r2SCAN+rVV10 gives monoclinic NbRhTe2 (P21/c, No. 14) a N(E_F) of 0.32 per eV per atom.
DFT-r2SCAN predicts that orthorhombic MgZn2Ga5 (Immm, No. 71) has a ħω_p (intraband, unscreened) of 6.66 eV, a lowest bare plasma energy over all polarisations of 6.06 eV, a lowest plasmon energy of 13.32 eV, a LSPR quality factor −ε′/ε″ (λ = 633 nm) of 1.1, a solar energy absorption of an opaque layer of 18 % and a visible light transmittance of a 10 nm film of 10 %.
mTASK gives zinc-blende ZnTe (+2.4% uniaxial strain along [001], other dimensions held) a theoretical band-gap energy of 2.50 eV. Experimentally, unstrained ZnTe (F-43m) has a band gap of 2.28 eV (298 K).
DFT-r2SCAN gives triclinic Mg4Sn4O11 (P1, No. 1) a calculated density of 5.71 g/cm³, an energy relative to the most stable decomposition products of 133 meV atom⁻¹ and an atomization energy per atom of 4.83 eV/atom.
r2SCAN+rVV10 gives Hf10Ta2Be4HgSi8Te4 (C2/m) an average volume per atom of 18.9 Å³ per atom.
r2SCAN+D4 gives monoclinic ordered AuAlSe0.5S1.5 (C2, No. 5) (on the lattice of Ag2Al2SeS3) a theoretical band-gap energy of 2.16 eV.
r2SCAN with HSE06 band edges gives Al on Si's site in ZnSiAsP (Cc) an E(0/-) - E_VBM of 0.03 eV and an E_CBM - E(0/-) of 1.78 eV.
DFT-HSE06 predicts that Fe3VO6 (Pna21) has a theoretical band-gap energy of 1.57 eV.